Calculated properties

compound  space group  functional  unit cell volume [Å³]  number of formula units Z  volume per atom [Å³]
Ga₄Bi₂SeS  I4̄m2  GGA-PBEsol  357.5  2  22.34